Computed values

Ag-Cu compound Ag₅Cu₃ in C2/m by r²SCAN → DOS within ~0.2 eV of E_F 0.262 states/eV per atom
AgGaO(SO₄) in C2/c by r²SCAN → ΔE(VB1–VB2) 0.07 eV
C₁₄H₂₄Pb₂ in C2/m by rVV10 → electron effective mass 1.00 m_e
lanthanum rhodium antimonide (La₂Rh₃Sb₂) in I2₁3 by r²SCAN → 5d-projected electron count per La site in the occupied bands 2.0, band center ε_5d − E_F of occupied La states -2.56 eV, 4f-projected electron count per La site in the occupied bands 0.2, band center ε_4f − E_F of occupied La states -1.89 eV, 4d-projected electron count per Rh site in the occupied bands 8.4, band center ε_4d − E_F of occupied Rh states -2.37 eV
Cs2ScInBr6 in R-3 by r2SCAN+rVV10 → ΔE_f -1.78 eV per atom
La-Ag-Au compound La₂AgAu in Pmn2₁ by r²SCAN → ε′(633 nm) -8.1, ε_2 at 633 nm 13
Rh(001) on OsO2(110) (rutile structure) by r2SCAN+rVV10 → interface separation energy 2.70 J m-2, work of adhesion (capped at twice the metal surface energy) 2.70 J m-2, contact angle 97 °, interfacial distance 1.50 angstrom
thallium chromium sulfide (TlCrS₂) in R3m by r²SCAN → bandgap pressure coefficient α_P -27.9 meV/GPa, computed volumetric deformation potential of the energy gap 1.78 eV, computed volume deformation potential of the minimum direct band gap 0.78 eV, volume scaling exponent of the magnetic moment 0.35, bulk modulus B 63.9 GPa
calcium lanthanum tantalum nitride (Ca₂LaTaN₄) in Pmn2₁ by r²SCAN → bulk modulus B 93 GPa
Sr-Zn-Al-Sn compound Sr₂Zn₃Al₄Sn in P-4m2 by r²SCAN → orbital-resolved DOS at E_F for Sr 4d (eV⁻¹ per Sr atom) 0.34, orbital-resolved DOS at E_F for Zn 3d (eV⁻¹ per Zn atom) 0.009, orbital-resolved DOS at E_F for Al 3p (eV⁻¹ per Al atom) 0.28, orbital-resolved DOS at E_F for Sn 5s (eV⁻¹ per Sn atom) 0.034, orbital-resolved DOS at E_F for Sn 5p (eV⁻¹ per Sn atom) 0.19
Cmcm Gd3NbO7(010) on Fm-3m MnS(100) by r2SCAN+rVV10 → work of separation per unit area 0.86 J m-2, minimum interfacial distance 1.89 angstrom, interfacial dipole 0.46 eV
GaHf2Te4 in C2/m by r2SCAN+rVV10 → bandgap calculated with spin–orbit coupling (SOC) 0.00 eV
Na₂Se₂O₇ in P-1, 300 K by r²SCAN → κ_L along b 1.1 W m-1 K-1
BaBS₃ in P1 by r2SCAN+rVV10 → effective electron mass at 13° to the a* axis 0.69 m_e, m_e* at 20° from the ab-plane normal 2.5 m_e, electron effective mass at 20° from the b axis 2.6 m_e
InSbI₄ in C2/m by r2SCAN+rVV10 → hole effective mass at 19 degrees from the crystallographic c direction 0.42 m_e, hole effective mass at 19° from the a* axis 1.9 m_e, b-axis hole mass m_h,b 2.1 m_e
diamond cubic Si in Fd-3m, Au at a substitutional site adjacent to a C interstitial defect by HSE06 (remark: Au_Si–C_i(+1) can rearrange into a lower defect; Au_Si–C_i can rearrange into a lower defect; shallow levels aren't counted) → most positive stable charge state 1 e